Within r2SCAN, orthorhombic Ru2Si3 is found to have a conventional cell volume (Z = 8) of 549.2 Å³.

spinel ZnMn2O4 was studied in vdW-DF3-opt2, where its cell volume V equals 301.0 Å³ and its number of atoms in the cell equals 28.

Within r²SCAN+rVV10, ScTeI7 (P-1) is found to have a cell volume of 718.6 Å³, a number of formula units Z of 2 and a volume per atom of 39.92 Å³.

Within rev-vdW-DF2, WPCl (P-6m2) is found to have a conventional cell volume (Z = 2) of 105.2 Å³ and a volume per atom of 17.54 Å³.

Within LDA, NiPt (R-3m) is found to have a unit cell volume (hexagonal axes) of 76.44 Å³ and a number of atoms in the cell of 6.

Sc6Ti3C7 (P-31m) was studied in r2SCAN, where its unit cell volume equals 215.4 Å³ and its number of atoms in the cell equals 16.

CaPd2Pt2Ag (Imm2) was studied in r2SCAN, where its unit-cell volume (Z = 2) equals 212.5 Å³ and its volume per atom equals 17.71 Å³.

Ga2NAs (P-4m2) was studied in PET-OMat-S (machine-learned potential), where its volume of the conventional unit cell equals 68.52 Å³ and its number of formula units Z equals 1.

La2ZrS5 (Pnma) was studied in r²SCAN+rVV10, where its unit-cell volume equals 699.8 Å³ and its number of atoms in the cell equals 32.

Within BEEF-vdW, In2TeSe (P3m1) is found to have a unit-cell volume of 291.6 Å³ and a number of formula units Z of 2.

Rb3Tb3NpS8 (R-3m) was studied in r²SCAN+rVV10, where its unit-cell volume (hexagonal axes) equals 1298 Å³ and its number of atoms in the cell equals 45.

NaCO2 (P2_1/c) was studied in PET-OMat-S+D3(BJ) (machine-learned potential), where its unit-cell volume equals 188.7 Å³, its number of formula units Z equals 4 and its volume per atom equals 11.80 Å³.

Within PBEsol, NaLiV2Se3S (C2/m) is found to have a unit cell volume of 537.1 Å³ and a number of formula units Z of 4.

RbBeAuS2 (Fmmm) was studied in HSEsol, where its unit-cell volume (40 atoms) equals 933.6 Å³ and its volume per atom equals 23.34 Å³.

Within PBEsol, LaRu2Zn2C (P4/mmm) is found to have a unit cell volume of 92.60 Å³ and a number of formula units Z of 1.

Ni7GaAs2 (I4/mmm) was studied in r2SCAN, where its unit cell volume equals 246.3 Å³ and its number of formula units Z equals 2.